{"compound": "lithium zinc nitride Li₄ZnN₂", "space_group": "R3̄m", "method": "AM05", "cell volume (hexagonal axes, 21 atoms) [Å³]": 217.6}
{"compound": "Th₄AlSn intermetallic", "space_group": "I422", "method": "r2SCAN", "cell volume V (12 atoms) [Å³]": 358.9}
{"compound": "MnGa₄ intermetallic", "space_group": "Im3̄m", "method": "revPBE+D3", "cell volume V (Z = 2) [Å³]": 168.8}
{"compound": "TmMgAg₂Zn₂ intermetallic", "space_group": "C222₁", "method": "r2SCAN", "unit cell volume [Å³]": 438.5, "number of atoms in the cell": 24}
{"compound": "sodium platinum telluride NaPt₂Te₃", "space_group": "R3̄m", "method": "HSE06", "cell volume (hexagonal axes, Z = 6) [Å³]": 1022}
{"compound": "scheelite-type LaAsO₄", "method": "r2SCAN", "unit cell volume [Å³]": 319.9, "number of atoms in the cell": 24, "volume per atom [Å³]": 13.33}
{"compound": "HfFe₄Au intermetallic", "space_group": "F4̄3m", "method": "r2SCAN", "conventional cell volume [Å³]": 334.9, "number of formula units Z": 4, "volume per atom [Å³]": 13.95}
{"compound": "lead mercury sulfide Pb₅HgS₆", "space_group": "P6̄m2", "method": "r2SCAN+SOC", "unit-cell volume (12 atoms) [Å³]": 373.6}
{"compound": "V₂MnSrK₂O₈", "space_group": "P3̄m1", "method": "PET-OMat-S (machine-learned potential)", "conventional cell volume (Z = 1) [Å³]": 210.5, "volume per atom [Å³]": 15.03}
{"compound": "GeAs₂Se₄", "space_group": "R3̄m", "method": "r2SCAN+D4", "conventional cell volume (hexagonal axes) [Å³]": 478.2, "number of formula units Z": 3}
{"compound": "half-Heusler SnPdTi", "method": "PET-OMAD-S (machine-learned potential)", "conventional cell volume [Å³]": 230.2, "number of atoms in the cell": 12}
{"compound": "monoclinic NbInO₄", "method": "PBEsol", "conventional cell volume [Å³]": 144.7, "number of formula units Z": 2}